formula  space group  case  theory  remark  result
C12H12FNO3  P-1, triclinic  -  r²SCAN+rVV10  -  NN H–N separation 1.03 Å; NN C–H separation 1.08 Å; NN C–O separation 1.22 Å; NN C–N separation 1.33 Å; NN C–F separation 1.35 Å; C–C nearest-neighbor distance 1.38 Å
InGa2Te3  C2/m  Se on Te's site, site 4i at 0.47 0 0.68, in the growth that favours it most  r²SCAN+rVV10 with HSE06 band edges  -  energy of defect formation with the Fermi level at the gap centre 0.11 eV
Pb3SeTe2  P-1  -  GW (G₀W₀@r²SCAN)  -  calculated maximum bandgap in the neighbourhood of the Fermi energy 0.911 eV; calculated ε(lowest unoccupied) − ε(highest occupied) 0.911 eV
Co5Ta  C2/m, monoclinic  -  DFT (PBEsol)  without LO-TO splitting  highest phonon wavenumber at q = 0 (without LO–TO splitting) 268 1/cm
w-boron nitride  P63mc, hexagonal  silicon on the boron site, defect formation energy minimized over growth conditions  r²SCAN with HSE06 band edges  -  energy of defect formation with the Fermi level at the gap centre 2.99 eV
MgCrTi(PO4)3  R3c  -  Boltzmann equation in r²SCAN+U  without scattering by spins  r2SCAN+U Boltzmann-transport phonon thermal conductivity anisotropy factor (highest/lowest direction) at T = 300 K 1.10; κ_lat along the lowest-conductivity axis (T = 300 K, BTE, r²SCAN+U) 3.89 W/(m K); average κ_lat (r2SCAN+U, 300 K) 4.14 W/(m K)
calcium selenate  Cmce, orthorhombic  -  DFT (r2SCAN)  -  specific heat at constant volume at 298 K 0.602 J g⁻¹ K⁻¹
HZO  I-4m2, tetragonal  (001) in-plane biaxial strain of +1.5%  hybrid DFT (HSE06)  -  calculated band-gap energy 5.5 eV
CuBSe2(110) with a Cu(110) overlayer  -  -  r²SCAN+rVV10 with HSE06 band edges  this method failed a lab check: a barrier's change between two metals on one substrate  n-type Schottky barrier height 1.64 eV; p-type Schottky barrier height 0.708 eV
ClPd6Se7  P21/m, monoclinic  middle pair  hybrid DFT (HSE06)  -  density of states within about 0.4 eV of the Fermi energy 0.346 states/eV per atom
HgScY  P21/m, monoclinic  -  DFT (r2SCAN)  -  stiffness matrix element C44 47.0 GPa; stiffness matrix element C55 24.1 GPa; stiffness matrix element C66 48.8 GPa; stiffness matrix element C15 -4.2 GPa; stiffness matrix element C25 4.1 GPa; stiffness matrix element C35 -5.8 GPa
2H-WS2  P63/mmc  interstitial Ru, in the growth that favours it most  r²SCAN+rVV10 with HSE06 band edges  -  energy of formation for net charge +2 with the electron chemical potential at the VBM 2.70 eV; energy of formation for net charge +1 with the electron chemical potential at the VBM 2.89 eV; energy of formation for net charge 0 with the electron chemical potential at the VBM 3.28 eV; energy of formation for net charge -1 with the electron chemical potential at the VBM 4.10 eV; energy of formation for net charge -2 with the electron chemical potential at the VBM 5.38 eV
AgCaSSe2Y  Cmcm, orthorhombic  -  PET-MAD-S 1.6+D3(BJ) (machine-learned potential)  -  lowest zone-center optical phonon frequency (negative if imaginary) 53.74 1/cm
CrO5P  P4/n, tetragonal  freestanding sheet, 2 monolayers  HISS  -  surface ionization potential (IP) 9.9 eV
Cl6SbTlZn  P312, trigonal  -  r²SCAN+rVV10  -  ab-plane effective electron mass 1.2 m0; me* along c 1.0 m0
CdMg2Se2Te  Cmc21, orthorhombic  -  a fit to the RPA's screening (on r²SCAN's bands)  -  reciprocal screening length 1.14 Å⁻¹
Cu3MnS2Se2  Cmm2, orthorhombic  -  DFT (r2SCAN)  -  stiffness matrix element C44 18.2 GPa; stiffness matrix element C55 18.0 GPa; stiffness matrix element C66 27.1 GPa
TiMo2TaTe8  P-6m2  -  hybrid DFT (HSE06)  -  calculated band-gap energy 0.0 eV
CaBi2SiO6  R3  -  DFT (r2SCAN)  -  ΔEf -2.1 eV atom⁻¹
Ca2PtRh3Si4  P-4m2, tetragonal  -  DFT (r2SCAN)  -  calculated band-gap energy 0.0 eV
Mg3Rh2PtZn3  P-62m  -  DFT (r2SCAN)  -  CIE L* 77; CIELAB a* 1; CIELAB b* 4; C* 4
BaPtS2  Cmcm, orthorhombic  -  r²SCAN + SOC  The undoped crystal's own electrons and holes change the coefficient by 10 μV/K or more up to 10¹⁹ per cm³ at 300 K, up to 10²⁰ at 600 K and up to 10²⁰ at 900 K, and the second set's often at heavier doping and lower temperature too. Those values, of which some even have their sign reversed, hang on the gap, and on giving electrons and holes the same relaxation time. r2SCAN usually makes a gap too narrow. HSE06 gives these bands a gap of 0.92 eV  intrinsic electrical conductivity in the c direction divided by the relaxation time at 300 K 0.15 ×10¹⁸ per Ω m s; intrinsic electrical conductivity in the c direction divided by the relaxation time at 600 K 3.4 ×10¹⁸ per Ω m s; intrinsic electrical conductivity in the c direction divided by the relaxation time at 900 K 13 ×10¹⁸ per Ω m s
L12 Ni3Ge  Pm-3m  double counting: fixed, bands: pbesol, kelvin: 600  PBEsol+DMFT at 600 K with a fixed double counting  -  relative DMFT spectral weight of the magnetic ions at the poorer gap edge (taken as 0 for no gap or a gap set by a wide band) 0.00 %
glassy Si0.81B0.19O0.762N0.762  -  -  r²SCAN+rVV10  a learned potential made the glass; the cells have voids  longitudinal elastic wave speed 7.68 km s⁻¹; transverse speed of sound 4.51 km s⁻¹